DFT results

[r2SCAN+rVV10 with HSE06 band edges] orthorhombic InBiS3 (Pnma), V_In, in the growth limit that most favours this defect (remark: further charges may be stable): formation energy with Fermi level in mid gap = 1.72 eV
[r2SCAN+rVV10 with HSE06 band edges] monoclinic Si2SeS3 (Cm), S_Se, in the growth limit that most favours this defect: formation energy with Fermi level in mid gap = -0.03 eV
[r2SCAN with HSE06 band edges] orthorhombic AgTmSe2 (P2_12_12_1), Br_Se, 4a site (0.23, 0.58, 0.73), most favorable growth conditions for the defect: formation energy with Fermi level in mid gap = 0.97 eV
[r2SCAN with HSE06 band edges] BeGeN2 (I-42d), interstitial N, in equilibrium with the phases into which the crystal would decompose: formation energy with Fermi level in mid gap = 6.40 eV
[r2SCAN with HSE06 band edges] YF3 (P63/m), interstitial F, in the growth that favours it most: formation energy with Fermi level in mid gap = 1.06 eV
[r2SCAN with HSE06 band edges] monoclinic CoP2 (P2_1/c), S_P, 4e (0.34, 0.63, 0.13), under optimal growth conditions for forming this defect: formation energy with Fermi level in mid gap = 0.18 eV
[r2SCAN with HSE06 band edges] tetragonal ZrBaN2 (P4/nmm), V_Zr, in the growth limit that most favours this defect: formation energy with Fermi level in mid gap = 5.22 eV
[r2SCAN with HSE06 band edges] wurtzite BeSe, Br_Se, in the growth limit that most favours this defect: formation energy with Fermi level in mid gap = 1.36 eV
[r2SCAN+rVV10 with HSE06 band edges] monoclinic CdC4N2H4Cl2 (C2/m), V_H, chemical potential limit: equilibrium with host decomposition phases: formation energy with Fermi level in mid gap = 1.41 eV
[r2SCAN with HSE06 band edges] tetragonal PtLa2BaO5 (P4/mbm), O_i, in the growth limit that most favours this defect (remark: further charges may be stable): formation energy with Fermi level in mid gap = 1.01 eV
[r2SCAN with HSE06 band edges] tetragonal Au2Sr4BaO8 (I4/mmm), Sr_Ba, in the growth limit that most favours this defect (remark: Its formation energy is below zero at every Fermi level, so either the crystal takes up this defect in bulk, or a competing phase that would limit it isn't listed): formation energy with Fermi level in mid gap = -0.11 eV
[r2SCAN+rVV10 with HSE06 band edges] In2Se3 (Cc), Sm on In's site, site 4a at 0 0.08 0, in the growth that favours it most: formation energy with Fermi level in mid gap = 1.60 eV
[r2SCAN+rVV10 with HSE06 band edges] monoclinic InBiTeS2 (P2_1/m), H_i, in the growth limit that most favours this defect: formation energy with Fermi level in mid gap = 0.93 eV
[r2SCAN+rVV10 with HSE06 band edges] cubic Hg3MgS4 (P-43m), S_i, in the growth limit that most favours this defect (remark: further charges may be stable): formation energy with Fermi level in mid gap = 1.24 eV
[r2SCAN+rVV10 with HSE06 band edges] rhombohedral ZnCdSe2 (R3m), V_Zn, in the growth limit that most favours this defect: formation energy with Fermi level in mid gap = 1.26 eV
[r2SCAN+rVV10 with HSE06 band edges] 2H-MoTe2 (P63/mmc), Mo vacancy, in the growth that favours it most: formation energy with Fermi level in mid gap = 2.93 eV